Ga3AlN4 (space group Pmn2_1, #31)
functional: DFT (r2SCAN)
net moment: 0.00 μB/formula unit